According to MACE-MPA-0 (machine-learned potential), monoclinic AuPd3Zr4 [Pm] has a volume of the conventional unit cell (8 atoms) of 156.4 Å³.
According to r2SCAN+U, Cr8Hf7RuF48 [P-1] has a unit cell volume of 935.0 Å³ and a number of formula units Z of 1.
According to Stillinger-Weber (force field), Cd2ZnSTe2 [Imm2] has a volume of the unit cell of 345.2 Å³ and a number of formula units Z of 2.
At the DFT-PBEsol level, rhombohedral AgLi [R-3m] shows a cell volume (hexagonal axes, 6 atoms) of 89.93 Å³ and a volume per atom of 14.99 Å³.
At the DFT-HSE06 level, tetragonal Rh5Ti3 [P4/mmm] shows a cell volume V of 115.9 Å³ and a number of formula units Z of 1.
At the DFT-r2SCAN level, orthorhombic B2Ni5Zr [Immm] shows a unit-cell volume of 166.9 Å³ and a number of formula units Z of 2.
At the SevenNet-l3i5 (machine-learned potential) level, tetragonal Ca3HgO4 [P4/mmm] shows a volume of the unit cell (8 atoms) of 115.4 Å³ and a volume per atom of 14.42 Å³.
According to DFT-r2SCAN, monoclinic AgB4S8Sc [C2] has a volume of the conventional unit cell (Z = 2) of 470.1 Å³.